{"compound": "Sr2Pd2Al3", "space_group": "C2/m", "method": "DFT-r2SCAN", "ε2 at 0.5 eV excluding the intraband (Drude) term": 50, "ε2 at 0.75 eV excluding the intraband (Drude) term": 39, "ε2 at 1 eV excluding the intraband (Drude) term": 29, "ε2 at 1.25 eV excluding the intraband (Drude) term": 19, "ε2 at 1.5 eV excluding the intraband (Drude) term": 15, "ε2 at 2 eV excluding the intraband (Drude) term": 9.5}
{"compound": "tetragonal Mg₂In₅", "space_group": "No. 127", "method": "DFT-r2SCAN", "ε2 at 3 eV excluding the intraband (Drude) term": 6.6, "ε2 at 5 eV excluding the intraband (Drude) term": 1.5}
{"compound": "Fe3Ir", "space_group": "Immm", "method": "DFT-r2SCAN", "ε2 at 3 eV excluding the intraband (Drude) term": 17, "ε2 at 5 eV excluding the intraband (Drude) term": 7.8}
{"compound": "Mn2Co", "space_group": "I4/mmm", "method": "DFT-r2SCAN", "ε2 at 3 eV excluding the intraband (Drude) term": 19, "ε2 at 5 eV excluding the intraband (Drude) term": 7.9}
{"compound": "rhombohedral ScMoC₂", "space_group": "No. 166", "method": "DFT-r2SCAN", "ε2 at 3 eV excluding the intraband (Drude) term": 11, "ε2 at 5 eV excluding the intraband (Drude) term": 11}
{"compound": "tetragonal BaGa₂Al₂", "space_group": "No. 139", "method": "DFT-r2SCAN", "ε2 at 0.5 eV excluding the intraband (Drude) term": 28, "ε2 at 0.75 eV excluding the intraband (Drude) term": 29, "ε2 at 1 eV excluding the intraband (Drude) term": 22, "ε2 at 1.25 eV excluding the intraband (Drude) term": 22, "ε2 at 1.5 eV excluding the intraband (Drude) term": 23, "ε2 at 2 eV excluding the intraband (Drude) term": 32}
{"compound": "YMgPd4Ga2", "space_group": "R-3m", "method": "DFT-r2SCAN", "ε2 at 0.5 eV excluding the intraband (Drude) term": 51, "ε2 at 0.75 eV excluding the intraband (Drude) term": 28, "ε2 at 1 eV excluding the intraband (Drude) term": 17, "ε2 at 1.25 eV excluding the intraband (Drude) term": 17, "ε2 at 1.5 eV excluding the intraband (Drude) term": 13, "ε2 at 2 eV excluding the intraband (Drude) term": 6.2}
{"compound": "hexagonal CaMg₇", "space_group": "No. 187", "method": "DFT-r2SCAN", "ε2 at 0.5 eV excluding the intraband (Drude) term": 264, "ε2 at 0.75 eV excluding the intraband (Drude) term": 92, "ε2 at 1 eV excluding the intraband (Drude) term": 45, "ε2 at 1.25 eV excluding the intraband (Drude) term": 28, "ε2 at 1.5 eV excluding the intraband (Drude) term": 16, "ε2 at 2 eV excluding the intraband (Drude) term": 6.4}
{"compound": "orthorhombic Ca₃Ga₃Al₂", "space_group": "No. 63", "method": "DFT-r2SCAN", "ε2 at 3 eV excluding the intraband (Drude) term": 15, "ε2 at 5 eV excluding the intraband (Drude) term": 4.9}
{"compound": "hexagonal TaVP", "space_group": "No. 189", "method": "DFT-r2SCAN", "ε2 at 3 eV excluding the intraband (Drude) term": 21, "ε2 at 5 eV excluding the intraband (Drude) term": 9.8}
{"compound": "orthorhombic Zn₅Al", "space_group": "No. 65", "method": "DFT-r2SCAN", "ε2 at 0.5 eV excluding the intraband (Drude) term": 139, "ε2 at 0.75 eV excluding the intraband (Drude) term": 32, "ε2 at 1 eV excluding the intraband (Drude) term": 13, "ε2 at 1.25 eV excluding the intraband (Drude) term": 6.7, "ε2 at 1.5 eV excluding the intraband (Drude) term": 4.2, "ε2 at 2 eV excluding the intraband (Drude) term": 3.0}
{"compound": "orthorhombic Ca₂Ni₂GaC", "space_group": "No. 71", "method": "DFT-r2SCAN", "ε2 at 3 eV excluding the intraband (Drude) term": 8.2, "ε2 at 5 eV excluding the intraband (Drude) term": 4.1}
{"compound": "HfPd5As", "space_group": "P4/mmm", "method": "DFT-r2SCAN", "ε2 at 3 eV excluding the intraband (Drude) term": 15, "ε2 at 5 eV excluding the intraband (Drude) term": 8.8}
{"compound": "orthorhombic Hf₃Pd₄P₃", "space_group": "No. 62", "method": "DFT-r2SCAN", "ε2 at 0.5 eV excluding the intraband (Drude) term": 36, "ε2 at 0.75 eV excluding the intraband (Drude) term": 29, "ε2 at 1 eV excluding the intraband (Drude) term": 25, "ε2 at 1.25 eV excluding the intraband (Drude) term": 26, "ε2 at 1.5 eV excluding the intraband (Drude) term": 20, "ε2 at 2 eV excluding the intraband (Drude) term": 22}
{"compound": "Sr2Cu3AuAs4", "space_group": "P-4m2", "method": "DFT-r2SCAN", "ε2 at 0.5 eV excluding the intraband (Drude) term": 55, "ε2 at 0.75 eV excluding the intraband (Drude) term": 30, "ε2 at 1 eV excluding the intraband (Drude) term": 16, "ε2 at 1.25 eV excluding the intraband (Drude) term": 7.7, "ε2 at 1.5 eV excluding the intraband (Drude) term": 5.7, "ε2 at 2 eV excluding the intraband (Drude) term": 7.6}
{"compound": "Heusler Co₂TiAl", "space_group": "No. 225", "method": "DFT-r2SCAN", "ε2 at 0.5 eV excluding the intraband (Drude) term": 8.7, "ε2 at 0.75 eV excluding the intraband (Drude) term": 12, "ε2 at 1 eV excluding the intraband (Drude) term": 8.4, "ε2 at 1.25 eV excluding the intraband (Drude) term": 8.8, "ε2 at 1.5 eV excluding the intraband (Drude) term": 13, "ε2 at 2 eV excluding the intraband (Drude) term": 20}